First-principles data

Within DFT-r2SCAN, CsK(H6TeO6)(SO4) (P21/c) is found to have a per-atom electron population of the occupied Te(5s) states of 0.8, a VBM-referenced center of mass of the occupied Te 5s partial DOS of -10.48 eV, a per-atom electron population of the occupied Te(5p) states of 1.4, a VBM-referenced center of mass of the occupied Te 5p partial DOS of -6.12 eV, a per-atom electron population of the occupied S(3p) states of 1.2 and a VBM-referenced center of mass of the occupied S 3p partial DOS of -5.55 eV.

NaTcCl5 (C2/c, monoclinic) was studied in r2SCAN+rVV10, where its per-atom electron population of the occupied Tc(4d) states equals 5.1, its VBM-referenced center of mass of the occupied Tc 4d partial DOS equals -3.01 eV, its per-atom electron population of the occupied Cl(3p) states equals 5.4 and its VBM-referenced center of mass of the occupied Cl 3p partial DOS equals -2.43 eV.

Sr2Pd3Bi3 (Immm) was studied in r2SCAN+rVV10, where its per-atom electron population of the occupied Pd(4d) states equals 9.5, its occupied Pd 4d band center relative to the Fermi level equals -2.80 eV, its per-atom electron population of the occupied Bi(6s) states equals 1.7, its occupied Bi 6s band center relative to the Fermi level equals -11.30 eV, its per-atom electron population of the occupied Bi(6p) states equals 3.8 and its occupied Bi 6p band center relative to the Fermi level equals -2.88 eV.

Within DFT-r2SCAN, W2CoB2 (Immm, orthorhombic) is found to have a per-atom electron population of the occupied W(5d) states of 4.9, an occupied W 5d band center relative to the Fermi level of -3.92 eV, a per-atom electron population of the occupied Co(3d) states of 7.8, an occupied Co 3d band center relative to the Fermi level of -2.45 eV, a per-atom electron population of the occupied B(2p) states of 2.6 and an occupied B 2p band center relative to the Fermi level of -5.25 eV.

HfFe3B2 (P6/mmm, hexagonal) was studied in DFT-r2SCAN, where its per-atom electron population of the occupied Hf(5d) states equals 3.0, its occupied Hf 5d band center relative to the Fermi level equals -3.18 eV, its per-atom electron population of the occupied Fe(3d) states equals 6.8, its occupied Fe 3d band center relative to the Fermi level equals -2.87 eV, its per-atom electron population of the occupied B(2p) states equals 2.7 and its occupied B 2p band center relative to the Fermi level equals -4.27 eV.

NbNi6Ga (P-6m2, hexagonal) was studied in DFT-r2SCAN, where its per-atom electron population of the occupied Ga(4p) states equals 2.6 and its occupied Ga 4p band center relative to the Fermi level equals -4.27 eV.

Within DFT-r2SCAN, SrLa2Ge6 (P6/mmm, hexagonal) is found to have a per-atom electron population of the occupied Ge(4p) states of 2.8 and an occupied Ge 4p band center relative to the Fermi level of -3.26 eV.

KTa5O13 (Pbcm, orthorhombic) was studied in DFT-r2SCAN, where its per-atom electron population of the occupied K(3p) states equals 6.0, its VBM-referenced center of mass of the occupied K 3p partial DOS equals -10.96 eV, its per-atom electron population of the occupied Ta(5d) states equals 2.3, its VBM-referenced center of mass of the occupied Ta 5d partial DOS equals -3.64 eV, its per-atom electron population of the occupied O(2p) states equals 4.9 and its VBM-referenced center of mass of the occupied O 2p partial DOS equals -2.32 eV.

Within r2SCAN+rVV10, C5H12N2O3 (P2/c, monoclinic) is found to have a per-atom electron population of the occupied C(2p) states of 2.5, a VBM-referenced center of mass of the occupied C 2p partial DOS of -5.37 eV, a per-atom electron population of the occupied H(1s) states of 0.6, a VBM-referenced center of mass of the occupied H 1s partial DOS of -5.74 eV, a per-atom electron population of the occupied O(2p) states of 4.6 and a VBM-referenced center of mass of the occupied O 2p partial DOS of -3.31 eV.

Within r2SCAN+U, Sr2LaMoO6 (P21/c, monoclinic) is found to have a per-atom electron population of the occupied La(5d) states of 1.3, a VBM-referenced center of mass of the occupied La 5d partial DOS of -3.75 eV, a per-atom electron population of the occupied La(4f) states of 0.3, a VBM-referenced center of mass of the occupied La 4f partial DOS of -2.72 eV, a per-atom electron population of the occupied Mo(4d) states of 3.5 and a VBM-referenced center of mass of the occupied Mo 4d partial DOS of -4.70 eV.

C4H11GaN2S2 (P21/c, monoclinic) was studied in r2SCAN+rVV10, where its per-atom electron population of the occupied N(2p) states equals 3.5, its VBM-referenced center of mass of the occupied N 2p partial DOS equals -6.20 eV, its per-atom electron population of the occupied H(1s) states equals 0.6, its VBM-referenced center of mass of the occupied H 1s partial DOS equals -6.09 eV, its per-atom electron population of the occupied Ga(4s) states equals 0.9 and its VBM-referenced center of mass of the occupied Ga 4s partial DOS equals -6.78 eV.

Sc3ZrPt2 (Pmc21, orthorhombic) was studied in DFT-r2SCAN, where its per-atom electron population of the occupied Sc(3d) states equals 1.8, its occupied Sc 3d band center relative to the Fermi level equals -1.93 eV, its per-atom electron population of the occupied Zr(4d) states equals 3.0, its occupied Zr 4d band center relative to the Fermi level equals -2.04 eV, its per-atom electron population of the occupied Pt(5d) states equals 8.9 and its occupied Pt 5d band center relative to the Fermi level equals -3.95 eV.

Within DFT-r2SCAN, Ta2SiC (P63/mmc, hexagonal) is found to have a per-atom electron population of the occupied Ta(5d) states of 4.0, an occupied Ta 5d band center relative to the Fermi level of -3.82 eV, a per-atom electron population of the occupied Si(3p) states of 2.8, an occupied Si 3p band center relative to the Fermi level of -3.66 eV, a per-atom electron population of the occupied C(2p) states of 3.3 and an occupied C 2p band center relative to the Fermi level of -5.18 eV.

Within DFT-r2SCAN, CrAsSe (P213, cubic) is found to have a per-atom electron population of the occupied Se(4p) states of 4.4 and a VBM-referenced center of mass of the occupied Se 4p partial DOS of -3.30 eV.

Within r2SCAN+rVV10, C5H5CoN5O3 (P-1, triclinic) is found to have a per-atom electron population of the occupied Co(3d) states of 7.2, a VBM-referenced center of mass of the occupied Co 3d partial DOS of -2.07 eV, a per-atom electron population of the occupied C(2p) states of 2.2, a VBM-referenced center of mass of the occupied C 2p partial DOS of -6.43 eV, a per-atom electron population of the occupied O(2p) states of 4.8 and a VBM-referenced center of mass of the occupied O 2p partial DOS of -4.81 eV.

Sc5Ga2Bi (I4/mcm, tetragonal) was studied in DFT-r2SCAN, where its per-atom electron population of the occupied Bi(6s) states equals 1.6, its occupied Bi 6s band center relative to the Fermi level equals -11.72 eV, its per-atom electron population of the occupied Bi(6p) states equals 4.0 and its occupied Bi 6p band center relative to the Fermi level equals -3.34 eV.